When a slab cut parallel to the (110) plane of Ir1 Ta1 Ti2 (~9 Å thick, outermost Ir replaced by Rh) is calculated with DFT-PBEsol, the average nearest-neighbor distance is 2.620 Å, the out-of-plane distance between the outermost atoms is 6.625 Å and the shortest interatomic distance between a substituted site and the remainder of the film is 2.531 Å.

When monoclinic Nb1 Se4 Zr1 (No. 10) (+3% strain along the [001] axis, no transverse cell relaxation) is calculated with r2SCAN+rVV10, the average nearest-neighbor distance is 2.638 Å, the minimum first-shell distance around Zr is 2.684 Å and the largest Zr–ligand distance in the first coordination shell is 2.710 Å.

When the (100) surface plane of tetragonal Cu8 Ge1 (No. 139) (7.6-Å-thick slab) is calculated with DFT-r2SCAN, the average nearest-neighbor distance is 2.454 Å, the geometric slab thickness excluding atomic radii is 6.127 Å and the minimum interatomic distance is 2.438 Å.

We ran DFT-PBEsol on tetragonal Ag1 Co4 (No. 87) (+3% biaxial strain parallel to (001), zero out-of-plane strain) and found that its average nearest-neighbor distance is 2.463 Å, its minimum first-shell distance around Ag is 2.615 Å and its largest Ag–ligand distance in the first coordination shell is 2.652 Å.

We ran DFT-r2SCAN on orthorhombic Cr2 Ir1 (No. 63) (under +2.25% shear between [100] and [010]) and found that its average nearest-neighbor distance is 2.535 Å, its minimum first-shell distance around Cr is 2.482 Å and its largest Cr–ligand distance in the first coordination shell is 2.778 Å.

When the (110) surface plane of tetragonal ordered Ba1.5Ca0.5Mg (No. 123) (9.0-Å-thick slab) is calculated with DFT-r2SCAN, the average nearest-neighbor distance is 3.737 Å, the geometric slab thickness excluding atomic radii is 6.323 Å and the minimum interatomic distance is 3.588 Å.

We ran DFT-r2SCAN on TaMo6 (R-3m) (+2% biaxial strain in the (0001) plane, other dimensions held) and found that its average nearest-neighbor distance is 2.721 Å, its minimum first-shell distance around Ta is 2.771 Å and its largest Ta–ligand distance in the first coordination shell is 2.803 Å.

We ran DFT-r2SCAN on the (001) surface of FeAsSe (P21/c) (10.8 Å film) and found that its average nearest-neighbor distance is 2.287 Å, its geometric slab thickness excluding atomic radii is 9.148 Å and its minimum interatomic distance is 2.223 Å.

We ran DFT-PBEsol on trigonal Cl6 In1 Mg1 Ti1 (No. 149) (constrained to the InCdTiCl6 lattice) and found that its average nearest-neighbor distance is 2.519 Å and its average distance from the Mg site to its 6 nearest neighbors is 2.528 Å.

When trigonal S1 Se3 Sn6 Te2 (No. 156) (constrained to the Ge6SSe3Te2 lattice) is calculated with DFT-r2SCAN, the average nearest-neighbor distance is 2.883 Å and the mean first-shell distance at the Sn site is 2.894 Å.

We ran DFT-PBEsol on the (11-20) surface plane of trigonal Al2 C2 Cr1 V3 (No. 156) (5.7-Å-thick slab) and found that its average nearest-neighbor distance is 2.095 Å, its geometric slab thickness excluding atomic radii is 4.427 Å and its minimum interatomic distance is 1.888 Å.

When hexagonal Lu1 N2 V1 (No. 194) (constrained to the LuNbN2 lattice) is calculated with DFT-r2SCAN, the average nearest-neighbor distance is 2.241 Å and the average distance from the V site to its 6 nearest neighbors is 2.212 Å.